Simulation summary

- 66.7SiO2·17.3P2O5·16B2O3 glass: r2SCAN+rVV10 (remark: a learned potential made the glass; the cells have voids) average B Born effective charge Z* 2.37 e, average O Born effective charge Z* -1.56 e, average P Born effective charge Z* 3.43 e, average Si Born effective charge Z* 3.35 e
- orthorhombic In5Ni2La (space group Immm): DFT-r2SCAN La 5d electron count per atom (filled states) 2.0, centre of gravity of the occupied La 5d states with respect to the Fermi energy -2.20 eV, La 4f electron count per atom (filled states) 0.2, centre of gravity of the occupied La 4f states with respect to the Fermi energy -1.29 eV, Ni 3d electron count per atom (filled states) 8.9, centre of gravity of the occupied Ni 3d states with respect to the Fermi energy -1.82 eV
- orthorhombic Zn2Au (space group Cmcm): DFT-r2SCAN average Bader volume of Au 20.5 Å^3, average Bader volume of Zn 12.6 Å^3
- tetragonal AlZn2AuTe4 (space group I-42m), constrained to the AgZn2AlTe4 lattice: HISS softest optical mode frequency at q = 0 (negative if unstable) 40.16 cm^-1